{"formula": "monoclinic La2Si2O7(011)/SiC(110) [F-43m]", "xc": "r2SCAN+rVV10 with HSE06 band edges", "valence offset (film less substrate) [eV]": -1.09, "conduction offset (film less substrate) [eV]": 3.63}
{"formula": "ZnSrSbF", "sg": "P4/nmm", "xc": "r2SCAN", "field gradient Vzz (Sr) [×10²¹ V/m²]": 3.24, "field gradient's asymmetry (Sr)": 0.00, "quadrupole coupling size (Sr) [MHz]": 23.9, "highest NQR line (Sr) [MHz]": 3.98, "field gradient Vzz (Zn) [×10²¹ V/m²]": -1.30, "field gradient's asymmetry (Zn)": 0.00}
{"formula": "Sc3N2", "sg": "R-3m", "xc": "r2SCAN", "remark": "metallic, and in good metals electrons carry most of the heat", "bulk over shear modulus": 2.09, "longitudinal sound speed [km/s]": 7.28, "transverse sound speed [km/s]": 3.93, "mean sound speed [km/s]": 4.39, "Debye temperature [K]": 539, "minimum lattice thermal conductivity [W/(m K)]": 1.4}
{"formula": "IrRhHf2As2", "sg": "Pm", "case": "Ge incorporated on the As sublattice (Ge_As), 1b (0.62 0.5 0.38), allowed μi giving the lowest defect E_form", "xc": "r2SCAN with HSE06 band edges", "formation energy with Fermi level in mid gap [eV]": 0.04}
{"formula": "InMg2CuS4", "sg": "I-42m", "case": "S vacancy defect (Vac_S)", "xc": "DD-RSH-CAM", "transition level above valence band (+2/0) [eV]": 1.39, "transition level below conduction band (+2/0) [eV]": 1.94, "transition level above valence band (0/-2) [eV]": 3.21, "transition level below conduction band (0/-2) [eV]": 0.12}
{"formula": "Ga3Sc9O2", "sg": "P-3m1", "xc": "r2SCAN", "volume [Å³ per atom]": 17.8}
{"formula": "Al2ScCON", "sg": "R-3m", "xc": "r2SCAN", "nearest neighbours (Al–O) [Å]": 1.86, "nearest neighbours (Al–N) [Å]": 1.90, "nearest neighbours (Al–C) [Å]": 2.00, "nearest neighbours (Sc–O) [Å]": 2.12, "nearest neighbours (Sc–C) [Å]": 2.37}
{"formula": "Sn0.45Zn0.4W0.15Ox glass", "xc": "r2SCAN+rVV10", "remark": "a learned potential made the glass", "density [g/cm³]": 6.47}
{"formula": "tetradymite-type Sb2SeTe2", "sg": "R-3m", "case": "-2% biaxial strain in the (11-20) plane", "xc": "rev-vdW-DF2", "energy relative to the unstrained cell [meV/atom]": 6.045, "mean in-plane stress, positive in tension [GPa]": -1.628}
{"formula": "ReTl2I2Cl4", "sg": "C2/m", "xc": "r2SCAN+rVV10", "nearest neighbours (Re–Cl) [Å]": 2.36, "nearest neighbours (Re–I) [Å]": 2.73, "nearest neighbours (Tl–Cl) [Å]": 3.33}
{"formula": "Ag5F", "sg": "Cmmm", "xc": "r2SCAN", "states at the Fermi level [per eV per atom]": 0.23}
{"formula": "Cu2AlCrO4", "sg": "P-3m1", "case": "at 600 K", "xc": "r2SCAN+U", "frequency below which heat is carried in 100 nm grains (50%) [cm-1]": 179, "frequency below which heat is carried in 100 nm grains (90%) [cm-1]": 388}
{"formula": "4Hb-tantalum disulphide", "xc": "HSE06+D3(BJ)", "lowest optical phonon at the zone centre (negative if imaginary) [cm⁻¹]": 26.13}
{"formula": "Sr7GeN6", "sg": "Pbcn", "case": "S on N's site, site 8d at 0.17 0.09 1.0", "xc": "r2SCAN with HSE06 band edges", "remark": "further charges may be stable", "transition level above valence band (+1/0) [eV]": 2.14, "transition level below conduction band (+1/0) [eV]": 0.01}
{"formula": "cobalt(II) tellurite", "sg": "Pnma", "xc": "r2SCAN+U", "electrons per atom (filled shells, O 2p)": 5.1, "band centre from the valence band top (filled shells, O 2p) [eV]": -3.49}
{"formula": "Ti2PbCaO6", "sg": "Pmc2_1", "xc": "PBEsol", "shear modulus [GPa]": 69, "Young's modulus [GPa]": 177}
{"formula": "InScMnTe3", "sg": "Cmcm", "xc": "r2SCAN+rVV10", "largest spin moment within a sphere [μB]": 4.15}
{"formula": "GeGaSbSe", "sg": "P3m1", "xc": "LDA", "remark": "doubtful: the k-points may have missed a band edge, or a crossing of bands", "calculated band gap [eV]": 0.37}
{"formula": "ML GaSe in contact with TiSe2", "xc": "r2SCAN+rVV10", "unrelaxed work of separation [J/m²]": 0.236, "spacing [Å]": 3.47, "work function of the contact [eV]": 5.51, "change of vacuum level on adding the sheet [eV]": -0.181}
{"formula": "cubic LaB6(111)/tetragonal TaP(101) interface", "xc": "r2SCAN+rVV10", "work of separation [J/m²]": 1.85, "shortest distance across [Å]": 1.94, "contact potential [eV]": -0.79}
{"formula": "BaCaGaF7", "sg": "P2/c", "xc": "r2SCAN", "highest polar longitudinal frequency [cm-1]": 581}
{"formula": "ScCo2Pb", "sg": "Fm-3m", "xc": "r2SCAN", "lowest optical phonon at the zone centre (negative if imaginary) [cm⁻¹]": 149.6}
{"formula": "Ga2IrRhBa", "sg": "P4/nmm", "xc": "r2SCAN", "interband ε2 (3 eV)": 11, "interband ε2 (5 eV)": 5.3}
{"formula": "V2Zn2Cu3CsO10Cl", "sg": "C2", "xc": "r2SCAN+U", "Curie Weiss temperature [K]": -62}